Crystal; Symmetry; System; Method; Lowest ω_opt(Γ) (< 0 if imaginary) [cm^-1]
Ti₃NiPd₂Ge₃ (titanium nickel palladium germanide); #38; under uniaxial strain of +4.5% in the [100] direction; MACE-MPA-0 (machine-learned potential); 81.04